Simulation summary

According to DFT-r2SCAN, an isolated Cu solute atom in Ga3 Zr2 (space group Fdd2, no. 43) (remark: it replaces Ga) has a solution energy referenced to the solute chemical potential at saturation of 0.38 eV and a solute-induced volume change of -2.3 Å³ per solute atom.
According to DFT-r2SCAN, a dilute B_Si center in Ru2 Si1 (space group Pnma, no. 62) has a solution energy referenced to the solute chemical potential at saturation of 1.20 eV and a solute-induced volume change of -4.7 Å³ per solute atom.
According to DFT-r2SCAN, a dilute Mo solute in Ti3NbN4 (space group Pm-3m) (remark: it replaces Nb) has a solution energy referenced to the solute chemical potential at saturation of 0.15 eV and a solute-induced volume change of -1.4 Å³ per solute atom.
According to DFT-r2SCAN, an isolated Nb solute atom in eta-W3Fe3N (remark: it replaces W) has a solution energy referenced to the solute chemical potential at saturation of 0.71 eV and a solute-induced volume change of 2.0 Å³ per solute atom.
According to DFT-r2SCAN, an isolated Nb solute atom in Co3 Ru1 (space group P-6m2, no. 187) (remark: it replaces Co) has a solution energy referenced to the solute chemical potential at saturation of 0.50 eV, a solute-induced volume change of 7.1 Å³ per solute atom and an impurity moment μ_imp of 0.3 μ_B.
According to DFT-r2SCAN, an isolated Hf solute atom in Ge3 La2 Zn6 (space group P-62m, no. 189) (remark: it replaces La) has a solution energy referenced to the solute chemical potential at saturation of 1.67 eV and a solute-induced volume change of -15.6 Å³ per solute atom.
According to DFT-r2SCAN, an isolated As solute atom in Al2 La5 Ru3 (space group I213, no. 199) (remark: it replaces Al) has a solution energy referenced to the solute chemical potential at saturation of 0.98 eV and a solute-induced volume change of -3.8 Å³ per solute atom.
According to DFT-r2SCAN, an isolated As solute atom in orthorhombic Pt3Si (remark: it replaces Si) has a solution energy referenced to the solute chemical potential at saturation of 0.47 eV and a solute-induced volume change of 4.0 Å³ per solute atom.
According to DFT-r2SCAN, an isolated Cu solute atom in D023 MnPd3 (space group I4/mmm, no. 139) (remark: it replaces Pd) has a solution energy referenced to the solute chemical potential at saturation of 0.09 eV and a solute-induced volume change of -3.2 Å³ per solute atom.
According to DFT-r2SCAN, a dilute O_N center in N1 Ti3 Zn1 (space group Pm-3m, no. 221) has a solution energy referenced to the solute chemical potential at saturation of 0.29 eV and a solute-induced volume change of -0.5 Å³ per solute atom.